Computed values

Crystal	Symmetry	Case	Method	Result
K3Nb3O6(BO3)2	P31m	electrons	HSE06 with spin–orbit coupling	(PF/τ)_max (300 K, abs(S) ≥ 100 μV/K) 4.2 ×10¹⁰ W/(m K² s)
Hg1 Te2 Zn1	I-42d	n-type conduction	HSE06 with spin–orbit coupling	(PF/τ)_max (900 K, abs(S) ≥ 100 μV/K) 4.9 ×10¹⁰ W/(m K² s)
K2Mo2O7	P-1	(100) surface, ending in O over O and O, from the bulk band edges	r2SCAN	surface IP 7.5 eV
Al1 Au1 Mn1	P6_3/mmc	-	r2SCAN	ΔEf -0.4 eV/atom